DFT results

We ran r2SCAN on Li8TaNb7O24 [No. 146] and found that its net moment is 0.0 μB per atom.
We ran HSE06 on langasite-type CTAS and found that its net moment is 0.0 μB per atom.
When CeCoSb3 [No. 57] is calculated with r2SCAN, the net moment is 0.0 μB per atom.
When AuSbS3 [P21/m] is calculated with r2SCAN+rVV10, the net moment is 0.0 μB per atom.
We ran r2SCAN on KCu2H3Se2O10 [No. 12] and found that its net moment is 0.1 μB per atom.
We ran r2SCAN on Ca2Ga(CN2)2N [No. 143] and found that its net moment is 0.0 μB per atom.
When HfAuMn [I4mm] (on the lattice of HfPdMn) is calculated with HSE06, the net moment is 0.0 μB per atom.
We ran WC on Ni5Ag3 [No. 65] and found that its net moment is 0.3 μB per atom.